Computed values

Q: What does r2SCAN meta-GGA give for Cs2MgH4 (Pnma, No. 62)?
A: The elastic constant (C44) is 7.6 GPa, the elastic constant (C55) is 8.6 GPa and the elastic constant (C66) is 8.5 GPa.

Task: estimate the r2SCAN meta-GGA result for Sr3CaSn4O12 (Pm, No. 6).
Answer: electron Frohlich coupling 1.79, electron polaron binding 111 meV, electron polaron mass 0.53 m_e, hole Frohlich coupling 4.54, hole polaron binding 296 meV and hole polaron mass 8.0 m_e